Q: What does HSEsol give for AuNa<sub>2</sub>As (Cmcm)?
A: The cell volume V (Z = 4) is 354.6 Å³.

Task: estimate the WC result for aluminium trifluoride (R-3m).
Answer: cell volume (hexagonal axes) 142.9 Å³ and number of atoms in the cell 12

Q: What does PET-OMat-S (machine-learned potential) give for InGeSb<sub>2</sub> (R-3m)?
A: The volume of the unit cell (hexagonal axes) is 321.2 Å³ and the number of formula units Z is 3.

Task: estimate the rVV10 result for MgGe<sub>2</sub>SnO<sub>5</sub> (P3m1).
Answer: cell volume 135.6 Å³ and number of formula units Z 1

Task: estimate the PBEsol result for FeCo (R-3m).
Answer: cell volume V (hexagonal axes, 6 atoms) 64.93 Å³

Q: What does r2SCAN give for ZnTi<sub>2</sub>B<sub>2</sub> (P4/mbm)?
A: The unit cell volume is 110.0 Å³ and the number of formula units Z is 2.

Task: estimate the PBEsol result for Ru<sub>2</sub>BaP<sub>2</sub> (Fmmm).
Answer: volume of the unit cell (Z = 4) 385.0 Å³ and volume per atom 19.25 Å³

Task: estimate the PBEsol result for cubic antiperovskite Sr3GeO (Pm-3m).
Answer: unit cell volume 124.9 Å³ and number of atoms in the cell 5

Q: What does MACE-MPA-0 (machine-learned potential) give for NbTi<sub>3</sub>C<sub>4</sub> (Pm-3m)?
A: The cell volume (Z = 1) is 83.97 Å³ and the volume per atom is 10.50 Å³.

Task: estimate the PET-OMAD-S (machine-learned potential) result for KCaAs (P4/nmm).
Answer: volume of the unit cell 195.4 Å³ and number of formula units Z 2

Task: estimate the r2SCAN+rVV10 result for Al<sub>8</sub>Pd<sub>2</sub>NiCoFe<sub>4</sub> (P3m1).
Answer: unit cell volume (Z = 1) 219.2 Å³

Task: estimate the HSEsol result for chalcopyrite cadmium germanium diphosphide (I-42d).
Answer: conventional cell volume 349.9 Å³, number of atoms in the cell 16 and volume per atom 21.87 Å³

Task: estimate the r2SCAN result for Zr<sub>2</sub>N<sub>2</sub>Se (P-3m1).
Answer: unit-cell volume 76.80 Å³ and number of atoms in the cell 5

Task: estimate the WC result for orthorhombic plumbous fluoride.
Answer: unit cell volume 189.8 Å³, number of atoms in the cell 12 and volume per atom 15.82 Å³

Q: What does r2SCAN give for cubic potassium trifluoromanganate (remark: not the ground state)?
A: The cell volume is 73.23 Å³ and the number of formula units Z is 1.

Q: What does r2SCAN give for Sr2ZnNbO6 (C2/m)?
A: The cell volume (Z = 2) is 251.0 Å³ and the volume per atom is 12.55 Å³.

Q: What does r2SCAN+U give for Mn2As2O7 (C2/m)?
A: The unit cell volume is 279.8 Å³ and the number of atoms in the cell is 22.

Q: What does r2SCAN give for LiGe (P4<sub>2</sub>/mmc)?
A: The unit cell volume is 249.4 Å³ and the number of formula units Z is 8.

Task: estimate the SOGGA11 result for diyttrium tritelluride (Fddd).
Answer: volume of the unit cell (80 atoms) 2938 Å³ and volume per atom 36.72 Å³

Q: What does PBE give for AlIn<sub>2</sub>Sb<sub>3</sub> (I-4m2)?
A: The volume of the unit cell is 415.8 Å³ and the number of atoms in the cell is 12.

Q: What does SOGGA give for Rb2TlI3 (Immm)?
A: The unit cell volume is 545.0 Å³ and the number of atoms in the cell is 12.

Task: estimate the PBEsol result for ScGa2AlN4 (Pmm2).
Answer: conventional cell volume 94.48 Å³ and number of atoms in the cell 8

Task: estimate the SevenNet-l3i5 (machine-learned potential) result for magnesium orthostannate (I-42d).
Answer: cell volume V 387.8 Å³ and number of atoms in the cell 28

Task: estimate the r2SCAN+U+rVV10 result for CoNi<sub>3</sub>O<sub>4</sub> (Pm-3m).
Answer: volume of the unit cell 73.60 Å³, number of atoms in the cell 8 and volume per atom 9.200 Å³